DFT results

Calculations on BaCaZnF6 (Imma) with r2SCAN yield an EFG Vzz (Ba) of -14.6 ×10²¹ V/m², a Ba-site field-gradient asymmetry parameter of 0.33, a magnitude of the Ba quadrupole coupling constant of 83.4 MHz, a highest nuclear quadrupole resonance frequency of barium of 42.4 MHz, an EFG Vzz (Ca) of -1.89 ×10²¹ V/m² and a Ca-site field-gradient asymmetry parameter of 0.30.
Calculations on InSb3(PO4)6 (Pc) with r2SCAN yield an EFG Vzz (In) of -4.35 ×10²¹ V/m², an In-site field-gradient asymmetry parameter of 0.87, a magnitude of the In quadrupole coupling constant of 81.2 MHz and a highest nuclear quadrupole resonance frequency of indium of 12.7 MHz.
Calculations on Sc3RhGa2AlGe2 (Amm2) with r2SCAN yield an EFG Vzz (Al) of -3.04 ×10²¹ V/m², an Al-site field-gradient asymmetry parameter of 0.36, a magnitude of the Al quadrupole coupling constant of 10.8 MHz, a highest nuclear quadrupole resonance frequency of aluminum of 3.16 MHz, an EFG Vzz (Ge) of -7.49 ×10²¹ V/m² and a Ge-site field-gradient asymmetry parameter of 0.45.
Calculations on Ba3O6Sc2 (I4/mmm, no. 139) with r2SCAN yield an EFG Vzz (Sc) of 5.32 ×10²¹ V/m², a Sc-site field-gradient asymmetry parameter of 0.00, a magnitude of the Sc quadrupole coupling constant of 28.3 MHz and a highest nuclear quadrupole resonance frequency of scandium of 6.06 MHz.